Simulation summary

* TlPt$_2$Se$_3$ (thallium platinum selenide) (P$\bar{3}$m1, No. 164): DFT (r2SCAN) (remark: without LO-TO splitting) top zone-centre optical mode 222 cm^-1
* intermetallic Cd$_3$Pt$_6$CoNi$_2$ (C2/m, No. 12): MACE-MPA-0 (machine-learned potential) (remark: without LO-TO splitting) top zone-centre optical mode 215 cm^-1
* Ag$_3$NbS$_3$Se (R3m, No. 160): PET-OMat-S (machine-learned potential) (remark: without LO-TO splitting) top zone-centre optical mode 380 cm^-1
* intermetallic NbCo$_4$Pt (F$\bar{4}$3m, No. 216): DFT (r2SCAN) (remark: doubtful; without LO-TO splitting) top zone-centre optical mode 346 cm^-1
* Ga$_7$NP$_6$ (I$\bar{4}$m2, No. 119): DFT (r2SCAN) (remark: without LO-TO splitting) top zone-centre optical mode 470 cm^-1
* Ba$_2$SrTe$_3$ (barium strontium telluride) (Immm, No. 71): r2SCAN+rVV10 (remark: without LO-TO splitting) top zone-centre optical mode 119 cm^-1
* intermetallic HfCrPt$_4$ (Pmmm, No. 47), fixed HfMoPt$_4$ cell: DFT (r2SCAN) (remark: doubtful; without LO-TO splitting) top zone-centre optical mode 196 cm^-1
* Cd$_3$ZnSe$_4$ (cadmium zinc selenide) (P$\bar{4}$3m, No. 215): HSEsol (remark: without LO-TO splitting) top zone-centre optical mode 199 cm^-1
* Pb$_2$ScNbO$_6$ (lead scandium niobium oxide) (Fm$\bar{3}$m, No. 225), fixed Pb$_2$AlNbO$_6$ cell: DFT (PBEsol) (remark: without LO-TO splitting) top zone-centre optical mode 957 cm^-1
* CsRbK2ZnAs2 (R3m): DFT (PBEsol) (remark: without LO-TO splitting) top zone-centre optical mode 325 cm^-1
* Ga$_2$AlBP$_4$ (Amm2, No. 38): GFN1-xTB (tight binding) (remark: without LO-TO splitting) top zone-centre optical mode 499 cm^-1
* SnN (tin nitride) (P$\bar{6}$2m, No. 189): SevenNet-0 (machine-learned potential) (remark: without LO-TO splitting) top zone-centre optical mode 582 cm^-1